Calculated properties

With r²SCAN, we obtain for a (1 0 1) slab of Ba2Cu2CoO2S2 in I4/mmm (terminated by a half-occupied layer of O over Ba, from the bulk band edges) a surface ionization energy of 3.1 eV.

Calculations on a (0 1 0) slab of LiBH4·H2O in P21/c (terminated by 2 H over O, from the bulk band edges) with HSE06 yield a surface ionization energy of 8.2 eV.

With HSE06, we obtain for a (0 1 0) slab of Na3Sr2CaSb2Bi in Amm2 (film 20.9 angstroms in thickness) a surface ionization energy of 2.9 eV.

Calculations on a (1 0 0) slab of zinc orthosilicate in I-42m (film 11.8 angstroms in thickness) with GGA-PBEsol yield a surface ionization energy of 7.8 eV.

Calculations on a (11-20) slab of InAl2BAs4 in R3m (film 3.9 angstroms in thickness) with LDA yield a surface ionization energy of 5.4 eV.

With r²SCAN, we obtain for a (1 3 0) slab of ThAl4C4 in I4/m a surface ionization energy of 4.2 eV.

Calculations on a (1 -1 1) slab of C30H28CuN8O6S2 in P-1 (terminated by H (out of C2H2) over H (out of CH), O, a half-occupied layer of C4H6, H, C (out of CH), H, H2N, C2H (out of C2H2) and C, from the bulk band edges) with r2SCAN+rVV10 yield a surface ionization energy of 5.8 eV.

Calculations on a (0 0 1) slab of AgVOF4 in P21/c (terminated by F over O, from the bulk band edges) with HSE06 yield a surface ionization energy of 8.4 eV.

With r2SCAN+rVV10, we obtain for a (0 1 0) slab of antimony(III) sulfide in P-1 (terminated by S over S and Sb, from the bulk band edges) a surface ionization energy of 6.3 eV.

Calculations on the (20-1) surface of Y4Al2O9 in P21/c (ending in half a plane of AlO2 over half a plane of Y4O5, half a plane of AlO2 and AlO2, from the bulk band edges) with r²SCAN yield a surface ionization energy of 6.2 eV.

Calculations on a (10-10) slab of Li4BaBi2 in R-3m (film 5.6 angstroms in thickness) with HSE06 (remark: doubtful: the cells may differ in a second way, such as a distortion that only some of them made, so their differences needn't come from the stated change) yield a surface ionization energy of 3.3 eV.

Calculations on a (0 0 1) slab of MgSb2S4 in Pnma with r²SCAN yield a surface ionization energy of 6.2 eV.

Calculations on a (0001) slab of K2LiAlH6 in R-3m (terminated by a half-occupied layer of Li over K, from the bulk band edges) with r²SCAN yield a surface ionization energy of 3.5 eV.

With r²SCAN, we obtain for a (01-12) slab of Ca4RuO6 in R-3c (terminated by a half-occupied layer of Ca over O, from the bulk band edges) (remark: The ionisation energy lies outside the usual range, so it may be wrong) a surface ionization energy of 1.2 eV.

Calculations on a (0 1 0) slab of GST-124 in Pbam (terminated by Te over Sb, from the bulk band edges) with HSE06 yield a surface ionization energy of 4.5 eV.

Calculations on a (11-20) slab of AcTlSe2 in R-3m (film 11.3 angstroms in thickness) with HSE06 yield a surface ionization energy of 4.4 eV.